Calculated properties

When BaCu(SeO<sub>3</sub>)<sub>2</sub> [P2<sub>1</sub>/c] is calculated with r²SCAN, the electron effective mass m<sub>n</sub>* (density of states) is 13 mₑ, the effective density of states in the conduction band at 300 K is 1.1e+21 per cm³, the energy separation to the next conduction band of the same spin is 0.00 eV, the energy separation to the opposite-spin conduction band minimum is 2.37 eV, the effective mass of holes is 8.3 mₑ and the hole DOS effective mass is 6.1 mₑ.
We ran r²SCAN+rVV10 on K<sub>3</sub>CrS<sub>3</sub> [C2/m] and found that its electron effective mass m<sub>n</sub>* (density of states) is 7.0 mₑ, its effective density of states in the conduction band at 300 K is 4.7e+20 per cm³, its energy separation to the next conduction band of the same spin is 0.00 eV, its effective mass of holes is 27 mₑ, its hole DOS effective mass is 8.7 mₑ and its N<sub>V</sub> (300 K) is 6.4e+20 per cm³.
When HfZr<sub>2</sub>Ni<sub>4</sub>Sb<sub>4</sub> [I-42m] is calculated with r²SCAN, the electron effective mass m<sub>n</sub>* (density of states) is 2.1 mₑ, the effective density of states in the conduction band at 300 K is 7.6e+19 per cm³, the energy separation to the next conduction band is 0.00 eV, the effective mass of holes is 0.80 mₑ, the hole DOS effective mass is 2.7 mₑ and the N<sub>V</sub> (300 K) is 1.1e+20 per cm³.
We ran r²SCAN on Ag2Cr2PS6 [C2/m] and found that its electron effective mass m<sub>n</sub>* (density of states) is 11 mₑ, its effective density of states in the conduction band at 300 K is 8.7e+20 per cm³, its energy separation to the next conduction band of the same spin is 0.11 eV, its effective mass of holes is 1.5 mₑ, its hole DOS effective mass is 5.9 mₑ and its N<sub>V</sub> (300 K) is 3.6e+20 per cm³.